Calculated properties

formula; symmetry; functional; result
Bi4Ga4CdSe; No. 160; DFT (PBEsol); "unit-cell volume (hexagonal axes) 931.0 Å³; number of formula units Z 3"
SiTeSe; No. 9; r2SCAN+rVV10; volume of the unit cell (12 atoms) 354.5 Å³